CIN (R3m, rhombohedral), under 1 GPa | HSE06+D3 | lowest q = 0 optical phonon frequency ν_opt (minus sign if imaginary) 154.4 1/cm
BaPtS2O8 (C2/m, monoclinic) | r²SCAN | formation energy relative to the convex hull 30 meV atom⁻¹ | cohesive energy Ec 4.72 eV per atom | crystallographic density Dx 4.57 g/cc | heat of formation with spin-orbit effects included -1.687 eV per atom